Computed values

At the MACE-MPA-0 (machine-learned potential) level, B1 BaO shows a unit cell volume (8 atoms) of 174.8 Å³ and a volume per atom of 21.84 Å³. At the GGA-PBEsol level, O12Sb6W (R-3) (remark: doubtful: two programs disagree under PBEsol) shows a conventional cell volume (hexagonal axes) of 878.0 Å³ and a number of atoms in the cell of 57. According to PET-MAD-S 1.6+D3(BJ) (machine-learned potential), Ga3InS4 (P3m1) has a cell volume of 359.9 Å³ and a number of atoms in the cell of 16. At the r2SCAN+rVV10 level, GaS2 (P-1) shows a volume of the unit cell (6 atoms) of 133.3 Å³.